Ac2AuIrO8 in P-1; HSE06; maximum magnitude of the atomic-sphere moment μ(Ir) 0.59 μB; maximum magnitude of the atomic-sphere moment μ(O) 0.22 μB
C5H8BrCuF2NO2 in P2_1/m; HSE06; maximum magnitude of the atomic-sphere moment μ(Cu) 0.80 μB
F5Fe3O in Pmn2_1; HSE06; maximum magnitude of the atomic-sphere moment μ(Fe) 3.97 μB; maximum magnitude of the atomic-sphere moment μ(O) 0.28 μB
F6VZr in Fm-3m; HSE06; maximum magnitude of the atomic-sphere moment μ(V) 2.27 μB
C2EuMnO6 in R-3; HSE06; maximum magnitude of the atomic-sphere moment μ(Eu) 6.81 μB; maximum magnitude of the atomic-sphere moment μ(Mn) 4.30 μB
CuKO4P in P2_1; HSE06; maximum magnitude of the atomic-sphere moment μ(Cu) 0.77 μB
Co2LaO6Pa in R-3; HSE06; maximum magnitude of the atomic-sphere moment μ(Co) 2.58 μB
Cl5Cs2OU in I4mm; HSE06; maximum magnitude of the atomic-sphere moment μ(U) 0.77 μB